PBEsol gives AgZnPS2O2 (C2) a mean O NN distance of 1.548 angstrom and a mean S NN distance of 2.057 angstrom.

r²SCAN+U+rVV10 gives Rb2LiMnBr6 (P-3m1) a magnetization M of 0.40 μB per atom.

r2SCAN predicts that ordered Rb2KAs0.25P0.75 (Imm2) has an enthalpy of formation of -0.34 eV/atom.

r2SCAN gives Au5Zn (C2/m) a closest Au–Au contact distance of 2.85 angstrom and a minimum Au–Zn interatomic distance of 2.85 angstrom.

PET-OMAD-S (machine-learned potential) predicts that ordered Ga0.6Al0.4As0.8Sb0.2 (R3m) has an enthalpy of formation of -0.30 eV/atom.

r2SCAN predicts that La2MgAu3Ga4 (P-4m2) has an electronic density of states N(EF) with SO coupling of 0.42 per eV per atom.

r²SCAN+U predicts that GdNi2O4 (C2/c) has an energy separation to the next valence band of the same spin of 0.46 eV.

HSE06 predicts that the v_Pd[0] defect (site 2 of 3) in Pd3Al (P4/mbm) (32-atom cell) has a D(E) averaged from about 0.4 eV below to about 0.4 eV above EF of 0.366 states/eV per atom.

r2SCAN gives ordered Ga0.5Al0.5P0.75Sb0.25 (C2) (on the lattice of Ga2Al2As3Sb) a lowest zone-center optical phonon frequency (negative if imaginary) of 101.4 1/cm.

r²SCAN+rVV10 gives RbCuRuCl6 (C2) a magnetization M of 0.22 μB per atom.

r2SCAN gives UZn2Ge2 (I4/mmm) a D(E) averaged from about 0.2 eV below to about 0.2 eV above EF of 0.459 states/eV per atom, a spin polarization around the Fermi energy of 35.22 % and a highest spin magnetic moment among all atomic sites of 2.486 μ_B.

r²SCAN+U predicts that FeRuO4 (I41md) has an elastic shear modulus of 89.2 GPa, an E-modulus of 235 GPa, a Poisson coefficient of 0.32, a D_calc of 5.81 g/cc, a B of 212 GPa and an elastic anisotropy (universal index) of 3.0.